DFT-HSE06 predicts that oxygen-site nitrogen in litharge (PbO) (remark: further charges may be stable) has a (0/-) defect level above the top of the valence band of 0.59 eV and a (0/-) defect level below the bottom of the conduction band of 1.37 eV.
r2SCAN with HSE06 band edges predicts that interstitial hydrogen in NbLuO4 in P2/c has a (+/-) defect level above the top of the valence band of 3.90 eV and a (+/-) defect level below the bottom of the conduction band of 1.07 eV.